Computed values

r2SCAN+rVV10 with HSE06 band edges gives Ba vacancy in BaB2Se4 (space group Cccm) (in the growth that favours it most) a formation energy with Fermi level in mid gap of 0.97 eV.
r2SCAN+SOC predicts that hole carriers in Mo1 N3 Y1 (space group P21/m) has a highest power factor over relaxation time (300 K) of 20 ×10¹⁰ W/(m K² s), a highest power factor over relaxation time (600 K) of 45 ×10¹⁰ W/(m K² s) and a highest power factor over relaxation time (900 K) of 59 ×10¹⁰ W/(m K² s).
r2SCAN+rVV10 predicts that AlAs(111)A on rhombohedral Al2O3(0001) has a work of separation of 1.25 J/m², a shortest distance across of 1.91 Å and an interface dipole of 0.665 eV.
r2SCAN+rVV10 predicts that Ca3Br5Cl (space group Cmmm) has a calculated least direct gap of 4.99 eV.
r2SCAN+U predicts that TlCoCrF6 (space group Cm) has a mean spins with what they induce (Co) of 3 μB.
In the lab, BaCl2 (Pnma) shows a static permittivity of 11 (anhydrous). r2SCAN and r2SCAN+rVV10 gives BaCl2 (space group P-62m) a static permittivity of 9.6.
r²SCAN predicts that Au4 Zn2 Zr3 (space group C2/m) has an elastic constant (C11) of 197 GPa, an elastic constant (C12) of 105 GPa, an elastic constant (C13) of 117 GPa, an elastic constant (C22) of 264 GPa, an elastic constant (C23) of 95.8 GPa and an elastic constant (C33) of 177 GPa.
r2SCAN+rVV10 gives Ca1 Ga1 Sb1 (space group Pnma) a shear modulus of 26.0 GPa, a Young's modulus of 65.2 GPa, a Poisson ratio of 0.25, a density of 4.63 g/cm³, a hydrostatic bulk modulus of 44.2 GPa and a universal anisotropy index of 0.18.
rVV10 predicts that ordered Zr0.5Ti0.5Se3 (space group P-1) has a density of states within about 0.4 eV of the Fermi level of 0.165 states/eV per atom.
r2SCAN+U gives Ag1 Mn2 O6 Pa1 (space group R3) an electron density of states mass of 4.1 m_e, an effective density of conduction states at 300 K of 2.1e+20 per cm³, a distance to the next conduction band of its spin of 0.55 eV, a distance to the conduction bottom of the other spin of 1.17 eV, a hole mass of 0.87 m_e and a hole density of states mass of 1.7 m_e.
r²SCAN predicts that Ga1 Mg8 Pt2 (space group C2/m) has a plasma frequency of 5.00 eV, a rms Fermi velocity of 7.89 ×10⁵ m/s, a resistivity times mean free path of 16.6 ×10⁻¹⁶ Ω m², a lowest plasma frequency of 4.22 eV, a highest plasma frequency of 5.38 eV and a resistivity times mean free path along best axis of 14.0 ×10⁻¹⁶ Ω m².
r2SCAN+rVV10 shifted to the HSE06 gap gives C12H14N2O6S (space group C2/c) an onset of direct absorption at 1 per μm of 4.96 eV, a calculated onset above band gap of 0.05 eV, an onset of direct absorption at 10 per μm of 4.98 eV, a direct absorption at 589 nm of 0.00 per μm and an efficiency of an ideal solar cell 0.5 μm thick by direct absorption of 0.0 %.
r²SCAN gives Fe3 N1 Ni1 (space group Pm-3m) a volume of 10.7 Å³ per atom.
r²SCAN gives Al1 Au5 (space group C2/m) a plasma frequency of 7.35 eV, a rms Fermi velocity of 11.5 ×10⁵ m/s, a resistivity times mean free path of 10.8 ×10⁻¹⁶ Ω m², a lowest plasma frequency of 6.76 eV, a highest plasma frequency of 7.87 eV and a resistivity times mean free path along best axis of 9.56 ×10⁻¹⁶ Ω m².
r²SCAN gives a Ge–C defect pair (Ge_Si–C_N) in β-Si3N4 (remark: some electrons of C_N–Ge_Si(-3) may be the host's own) a metastable transition level above valence band (-2/-3) of 3.77 eV.
HSE gives Br10 Mn1 Y6 (space group P-1) a calculated least direct gap of 0.66 eV.
r²SCAN predicts that Ti4Sb (space group Imma) has an elastic constant (C44) of 19.0 GPa, an elastic constant (C55) of 65.1 GPa and an elastic constant (C66) of 44.8 GPa.
r²SCAN predicts that Ba3LaIr2O9 (space group C2/c) has a magnetisation of 0.049 T and a spin polarisation at Fermi level of -69 %.
r2SCAN+rVV10 gives the TiSe2/1L HfSe2 contact a unrelaxed work of separation of 0.250 J/m², a spacing of 3.399 Å, a work function of the contact of 5.512 eV and a change of vacuum level on adding the sheet of -0.067 eV.
r2SCAN+rVV10 gives WC(10-10) on SrZn2P2(10-11) a shortest distance across of 2.34 Å and an interface dipole of 1.68 eV.
r²SCAN gives Ni1 Pd4 Zn5 (space group P4/mmm) a unscreened plasma energy of free electrons of 6.70 eV, a least unscreened plasma energy over polarisations of 5.14 eV, a lowest plasmon of 11.96 eV, a plasmonic quality −ε1/ε2 at 633 nm of 0.51, a sunlight absorbed by an opaque piece of 32 % and a daylight through a 10 nm film of 37 %.
r²SCAN gives Cu1 In1 Y2 (space group Fm-3m) a states at the Fermi level per eV per atom of its element (Y 4d) of 0.97, a states at the Fermi level per eV per atom of its element (Cu 3d) of 0.11, a states at the Fermi level per eV per atom of its element (In 5s) of 0.016 and a states at the Fermi level per eV per atom of its element (In 5p) of 0.13.
r2SCAN+rVV10 gives BiInSeS2 (space group P21/m) an energy of formation of -0.50 eV per atom.
r²SCAN gives Fe6 Mn1 Si1 (space group Cmmm) an energy of formation of -0.05 eV per atom.